DFT results

Calculations on Ni2MnGa [No. 225] with LAK yield a spin moment of Ni of 0.91 μB and a spin moment of Mn of 3.86 μB. Experimentally, it has an ordered moment of 0.24 μB (L2_1, for Ni, extrapolated to 0 K, polarised neutron scattering) and an ordered moment of 3.05 μB (for Mn, 220 K, powder neutron diffraction).